Computed values

[r²SCAN+rVV10] Al2BaS4 (No. 66): modulus of rigidity = 22.0 GPa, modulus of elasticity in tension = 55.5 GPa, Poisson coefficient = 0.26, density = 3.00 g/cc, incompressibility K = 37.5 GPa, universal anisotropy index A^U = 0.58
[r²SCAN+U] NiBO3 (No. 148): modulus of rigidity = 106 GPa, modulus of elasticity in tension = 265 GPa
[r2SCAN meta-GGA] Mg15Ca (No. 187): modulus of rigidity = 18.7 GPa, modulus of elasticity in tension = 48.0 GPa, Poisson coefficient = 0.28, density = 1.77 g/cc, incompressibility K = 37.0 GPa, universal anisotropy index A^U = 0.35
[r2SCAN meta-GGA] AlWGe (No. 153): modulus of rigidity = 126 GPa, modulus of elasticity in tension = 310 GPa
[r2SCAN meta-GGA] Y4Ge3 (No. 220): modulus of rigidity = 46 GPa, modulus of elasticity in tension = 114 GPa
[r2SCAN meta-GGA] InRh2Sc3 (No. 123): modulus of rigidity = 48.3 GPa, modulus of elasticity in tension = 126 GPa, Poisson coefficient = 0.30, density = 6.77 g/cc, incompressibility K = 103 GPa, universal anisotropy index A^U = 0.78
[r2SCAN meta-GGA] Zn2AuCu (No. 123): modulus of rigidity = 36.7 GPa, modulus of elasticity in tension = 101 GPa, Poisson coefficient = 0.37, density = 11.5 g/cc, incompressibility K = 134 GPa, universal anisotropy index A^U = 2.6
[r2SCAN meta-GGA] AgPd2Zr (No. 59): modulus of rigidity = 53.4 GPa, modulus of elasticity in tension = 144 GPa, Poisson coefficient = 0.35, density = 10.2 g/cc, incompressibility K = 160 GPa, universal anisotropy index A^U = 0.49
[r2SCAN meta-GGA] Zn3Ni12Cr (No. 123): modulus of rigidity = 88.4 GPa, modulus of elasticity in tension = 230 GPa, Poisson coefficient = 0.30, density = 9.00 g/cc, incompressibility K = 193 GPa, universal anisotropy index A^U = 1.3
[r2SCAN meta-GGA] Al3Pt4Y (No. 166): modulus of rigidity = 68.6 GPa, modulus of elasticity in tension = 178 GPa, Poisson coefficient = 0.30, density = 11.8 g/cc, incompressibility K = 142 GPa, universal anisotropy index A^U = 0.29
[r2SCAN meta-GGA] LiTiO(PO4) (P-1): modulus of rigidity = 52.3 GPa, modulus of elasticity in tension = 132 GPa, Poisson coefficient = 0.26, density = 3.18 g/cc, incompressibility K = 86.1 GPa, universal anisotropy index A^U = 1.1
[r2SCAN meta-GGA] MgBi2Te4 (No. 166): modulus of rigidity = 14 GPa, modulus of elasticity in tension = 34 GPa
[r2SCAN meta-GGA] Cu2MgSrSi2 (No. 164): modulus of rigidity = 51.6 GPa, modulus of elasticity in tension = 126 GPa, Poisson coefficient = 0.22, density = 4.48 g/cc, incompressibility K = 74.5 GPa, universal anisotropy index A^U = 0.53
[r2SCAN meta-GGA] Ga2Si2O7 (P21/c): modulus of rigidity = 71 GPa, modulus of elasticity in tension = 181 GPa
[r²SCAN+U] MnMg3K4F12 (No. 229): modulus of rigidity = 45.1 GPa, modulus of elasticity in tension = 113 GPa, Poisson coefficient = 0.25, density = 3.24 g/cc, incompressibility K = 76.1 GPa, universal anisotropy index A^U = 0.05
[r2SCAN meta-GGA] Pt3AlGeSi (P21/c): modulus of rigidity = 72 GPa, modulus of elasticity in tension = 190 GPa
[r2SCAN meta-GGA] TiHfB3 (No. 63): modulus of rigidity = 195 GPa, modulus of elasticity in tension = 452 GPa, Poisson coefficient = 0.16, density = 8.36 g/cc, incompressibility K = 220 GPa, universal anisotropy index A^U = 0.29
[r2SCAN meta-GGA] Heusler FeCo2Si: modulus of rigidity = 124 GPa, modulus of elasticity in tension = 315 GPa, Poisson coefficient = 0.27, density = 7.63 g/cc, incompressibility K = 227 GPa, universal anisotropy index A^U = 0.51
[r2SCAN meta-GGA] K8Sb2Se (Immm): modulus of rigidity = 8 GPa, modulus of elasticity in tension = 20 GPa
[r2SCAN meta-GGA] GaAu2Ca2 (No. 71): modulus of rigidity = 19.0 GPa, modulus of elasticity in tension = 51.7 GPa, Poisson coefficient = 0.36, density = 7.83 g/cc, incompressibility K = 61.5 GPa, universal anisotropy index A^U = 3.1
[r2SCAN meta-GGA] FeMn7 (No. 225): modulus of rigidity = 70 GPa
[r²SCAN+rVV10] Nd2TeS2 (No. 164): modulus of rigidity = 25.1 GPa, modulus of elasticity in tension = 66.5 GPa, Poisson coefficient = 0.33, density = 5.55 g/cc, incompressibility K = 63.2 GPa, universal anisotropy index A^U = 0.86
[r2SCAN meta-GGA] Ca2Co3As4 (P-4m2): modulus of rigidity = 55.5 GPa, modulus of elasticity in tension = 138 GPa, Poisson coefficient = 0.24, density = 5.88 g/cc, incompressibility K = 88.8 GPa, universal anisotropy index A^U = 0.21
[r2SCAN meta-GGA] Ag5Os9Hf12 (No. 65): modulus of rigidity = 78 GPa, modulus of elasticity in tension = 204 GPa